Calculated properties

r²SCAN gives SrYMgZr2N5 (R3m) a total spin moment of 0.00 μB/formula unit.
r²SCAN predicts that GdPtAs (P63/mmc) has a total magnetic moment of 7.09 μB/formula unit.
r²SCAN predicts that intermetallic Y2CoRu (Fm-3m) has a net magnetic moment of 0.00 μB/formula unit.
r²SCAN predicts that the lithium mercury oxide Li2HgO2 (R-3m) has a total magnetization per formula unit of 0.00 Bohr magnetons.
optB86b-vdW predicts that TlBiF8 (Cmmm) has a net moment per formula unit of 0.00 μB.
r²SCAN predicts that intermetallic CoFe (R-3m) has a magnetic moment of 4.59 μB per formula unit.
r²SCAN predicts that MnNpSe3 (Cmcm) has a magnetic moment of 8.0 μB/formula unit.
r2SCAN+rVV10 predicts that the barium beryllium vanadium oxide BaBe2V2O8 (P-1) has a net magnetic moment of 0.00 μB/formula unit.
r2SCAN+rVV10 predicts that VSbP (Pmma) (remark: the magnetic order is undecided) has a total magnetic moment of 0.55 μB/formula unit.
r²SCAN predicts that FrMnBr3 (P63/mmc) (remark: not the ground state) has a magnetic moment of 5.0 μB per formula unit.
r²SCAN predicts that Ni2RhCu (I4/mmm) has a total magnetic moment of 2.27 μB/formula unit.
r²SCAN predicts that VF2Cl2 (P2/c) has a magnetic moment of 1.0 μB per formula unit.
r2SCAN+rVV10 gives Cs2NaSbCl6 double perovskite a total spin moment of 0.00 μB per formula unit.
HSE06 gives the barium iridium oxide Ba3IrO6 (Fm-3m) (remark: other calculations of this phase find no net moment) a magnetic moment of 3.0 μB/formula unit.
PBE gives breithauptite (nickel antimonide) (P6_3/mmc) a total spin moment per formula unit of 0.00 μB.
r²SCAN gives TlAsTeO6 (Imma) a total magnetic moment per formula unit of 0.00 μB.
PBEsol predicts that intermetallic Mn4PdPt (Amm2) (remark: doubtful) has a magnetic moment of 0.44 μB/formula unit.
PBE+D3(BJ) gives W2V2Se7Te (P3m1) (remark: another spin order may be lower) a magnetic moment of 1.68 μB/formula unit.
r²SCAN gives CoSiSb (Pmn21) (remark: the magnetic order is undecided) a total magnetic moment of 0.35 μB per formula unit.
r²SCAN gives spinel CuV2S4 a total magnetic moment of 3.00 μB per formula unit.
HSE06 gives the iron molybdenum boride FeMo3B4 (Pm) (remark: another spin order may be lower) a net magnetic moment of 3.79 μB per formula unit.
revTPSS gives Ba2FeNbO6 (P4/mmm) (remark: not the ground state) a magnetic moment of 4.27 μB per formula unit.
r²SCAN predicts that GeNb5Se8 (C2/m) has a total magnetic moment of 0.00 μB per formula unit.
r2SCAN+U predicts that Sr11CaCo6Si12O42 (P1) has a total spin moment of 0.00 μB/formula unit.